Simulation summary

Task: estimate the r²SCAN+rVV10 result for hafnium strontium oxide glass (Hf0.74Sr0.26O1.74) (remark: a learned potential made the glass; this method failed its lab check; its conductivities tend to be low).
Answer: Allen-Feldman thermal conductivity at 300 K 0.734 W/m·K and thermal diffusivity at 300 K 0.311 mm²/s

Task: estimate the r²SCAN+rVV10 result for Ge-Te-Si-Sb glass (31 at.% Te, 13 at.% Si and 9 at.% Sb, balance Ge) (remark: a learned potential made the glass; this method failed its lab check; its conductivities tend to be low).
Answer: Allen-Feldman thermal conductivity at 300 K 0.175 W/m·K and thermal diffusivity at 300 K 0.128 mm²/s

Task: estimate the r²SCAN+rVV10 result for aluminum magnesium silicon oxide glass (Al0.61Mg0.31Si0.08O1.385) (remark: a learned potential made the glass; this method failed its lab check; its conductivities tend to be low).
Answer: Allen-Feldman thermal conductivity at 300 K 1.43 W/m·K and thermal diffusivity at 300 K 0.581 mm²/s

Q: What does r²SCAN+rVV10 give for niobium silicon tellurium oxide glass (Nb0.35Si0.07Te0.58O2.175) (remark: a learned potential made the glass; this method failed its lab check; its conductivities tend to be low)?
A: The Allen-Feldman thermal conductivity at 300 K is 0.579 W/m·K and the thermal diffusivity at 300 K is 0.279 mm²/s.

Task: estimate the r²SCAN+rVV10 result for Se-S-P glass (44 at.% S and 5 at.% P, balance Se) (remark: a learned potential made the glass; this method failed its lab check; its conductivities tend to be low).
Answer: Allen-Feldman thermal conductivity at 300 K 0.127 W/m·K and thermal diffusivity at 300 K 0.0977 mm²/s

Task: estimate the r²SCAN+rVV10 result for Se-Ge-As glass (34 at.% Ge and 26 at.% As, balance Se) (remark: a learned potential made the glass; this method failed its lab check; its conductivities tend to be low).
Answer: Allen-Feldman thermal conductivity at 300 K 0.181 W/m·K and thermal diffusivity at 300 K 0.124 mm²/s

Q: What does r²SCAN+rVV10 give for Te-In-Sb glass (14 at.% In and 10 at.% Sb, balance Te) (remark: a learned potential made the glass; this method failed its lab check; its conductivities tend to be low)?
A: The Allen-Feldman thermal conductivity at 300 K is 0.139 W/m·K and the thermal diffusivity at 300 K is 0.122 mm²/s.

Task: estimate the r²SCAN+rVV10 result for zirconium hafnium magnesium oxide glass (Zr0.45Hf0.36Mg0.19O1.81) (remark: a learned potential made the glass; this method failed its lab check; its conductivities tend to be low).
Answer: Allen-Feldman thermal conductivity at 300 K 0.921 W/m·K and thermal diffusivity at 300 K 0.358 mm²/s

Q: What does r²SCAN+rVV10 give for melt-quenched amorphous In-Ga-Sn-Zn-O (cation ratio In:Ga:Sn:Zn = 40:26:23:11) (remark: a learned potential made the glass; this method failed its lab check; its conductivities tend to be low)?
A: The Allen-Feldman thermal conductivity at 300 K is 0.815 W/m·K and the thermal diffusivity at 300 K is 0.321 mm²/s.

Q: What does r²SCAN+rVV10 give for As-Se-Ge glass (35 at.% Se and 25 at.% Ge, balance As) (remark: a learned potential made the glass; this method failed its lab check; its conductivities tend to be low)?
A: The Allen-Feldman thermal conductivity at 300 K is 0.175 W/m·K and the thermal diffusivity at 300 K is 0.122 mm²/s.

Q: What does r²SCAN+rVV10 give for SiN1.222 glass (mass density 2.443 g cm⁻³) (remark: a learned potential made the glass; this method failed its lab check; its conductivities tend to be low)?
A: The Allen-Feldman thermal conductivity at 300 K is 1.07 W/m·K and the thermal diffusivity at 300 K is 0.612 mm²/s.

Q: What does r²SCAN+rVV10 give for Ge-Te-S-Se glass (26 at.% Te, 24 at.% S and 20 at.% Se, balance Ge) (remark: a learned potential made the glass; this method failed its lab check; its conductivities tend to be low)?
A: The Allen-Feldman thermal conductivity at 300 K is 0.142 W/m·K and the thermal diffusivity at 300 K is 0.113 mm²/s.

Q: What does r²SCAN+rVV10 give for Ti-Zr-O glass (cation ratio Ti:Zr = 62:38) (remark: a learned potential made the glass; this method failed its lab check; its conductivities tend to be low)?
A: The Allen-Feldman thermal conductivity at 300 K is 1.13 W/m·K and the thermal diffusivity at 300 K is 0.432 mm²/s.

Q: What does r²SCAN+rVV10 give for melt-quenched amorphous Ta-Al-Ti-O (cation ratio Ta:Al:Ti = 65:27:8) (remark: a learned potential made the glass; this method failed its lab check; its conductivities tend to be low)?
A: The Allen-Feldman thermal conductivity at 300 K is 0.723 W/m·K and the thermal diffusivity at 300 K is 0.319 mm²/s.

Task: estimate the r²SCAN+rVV10 result for Si3C2 glass (mass density 2.468 g cm⁻³) (remark: a learned potential made the glass; this method failed its lab check; its conductivities tend to be low).
Answer: Allen-Feldman thermal conductivity at 300 K 0.919 W/m·K and thermal diffusivity at 300 K 0.492 mm²/s

Task: estimate the r²SCAN+rVV10 result for zinc germanium magnesium gallium oxide glass (Zn0.54Ge0.3Mg0.09Ga0.07O1.335) (remark: a learned potential made the glass; this method failed its lab check; its conductivities tend to be low).
Answer: Allen-Feldman thermal conductivity at 300 K 0.761 W/m·K and thermal diffusivity at 300 K 0.297 mm²/s